r2SCAN+rVV10 run on C15H8F2O (space group Pmn21, No. 31) finished: E_hull = 326 meV per atom, cohesive energy E_c = 5.46 eV/atom, mass per unit volume = 1.47 g/cc
r²SCAN run on V4AuGeN2 (space group P-6m2) finished: width of the hyperbolic region = 0.00 eV, ⟨ε_2^inter⟩ (800–2500 nm) = 51
r2SCAN+rVV10 run on Cl6IRb (space group C2/c, No. 15) finished: E_hull = 0.0 meV per atom, cohesive energy E_c = 2.13 eV/atom, mass per unit volume = 3.13 g/cc, formation energy with SOC = -0.850 eV/atom
DFT-LDA run on Pt2CuAl (space group P4/mmm) finished: electronic density of states near the Fermi level (within about 0.2 eV) = 0.182 states/eV per atom, ⟨v_F⟩ = 5.916 10⁵ m/s
r2SCAN with HSE06 band edges run on BiCu3S3 (space group P212121, No. 19), H interstitial defect (H(i)) finished: ε(1+/1-) − E_v = 0.97 eV, E_c − ε(1+/1-) = 0.74 eV
r²SCAN run on AlInZn2Zr2 (space group P-6m2, No. 187) finished: intensity reflection coefficient at 450 nm = 42 %, intensity reflection coefficient at 550 nm = 46 %, intensity reflection coefficient at 633 nm = 50 %, intensity reflection coefficient at 650 nm = 50 %
r2SCAN+rVV10 run on AuBaScTe3 (space group Pnma, No. 62) finished: hole effective mass along the b axis = 0.19 mₑ, m_h* (∥ c) = 0.67 mₑ, m_h* (∥ a) = 1.1 mₑ
r²SCAN run on Ca8Ir2Zn (space group Cm, No. 8), 193Ir Mössbauer spectroscopy finished: iridium isomer shift referenced to metallic iridium = 2.29 mm/s
HSE run on cubic gallium monoarsenide, Zn–vacancy defect pair (Zn(Ga)–V(Ga)) (remark: Zn_Ga–v_Ga can rearrange into a lower defect; another spin is within 0.1 eV) finished: net magnetic moment of the defect with charge -2 = 0 μB
HSE run on RbSe5Tl (space group Cm, No. 8) finished: calculated minimum direct energy gap = 1.44 eV, calculated electronic band gap E_g with SOC included = 1.15 eV, calculated E_g^dir (with SOC) = 1.38 eV
r2SCAN with HSE06 band edges run on 3C-aluminum nitride, Pr incorporated on the Al sublattice, in the growth that favours it most finished: formation energy in the +1 charge state with the Fermi level at the valence band maximum = 2.23 eV, formation energy in the 0 charge state with the Fermi level at the valence band maximum = 3.26 eV
GGA-PBEsol run on AlInO6SnSr (space group R3, No. 146) finished: lowest optical-branch frequency at the BZ center (negative for an imaginary mode) = 103.1 cm⁻¹, relative permittivity ε_r (electronic contribution, averaged over directions) = 3.491, directionally averaged long-wavelength refractive index = 1.869, optical anisotropy Δn (n_e − n_o) = -0.191